Computed values

yavapaiite-type BaTiP2O8
functional: DFT (r2SCAN)
static ε_r: 13.3

BiSeCl in Pnma
functional: r²SCAN and r²SCAN+rVV10
static ε_r: 34.0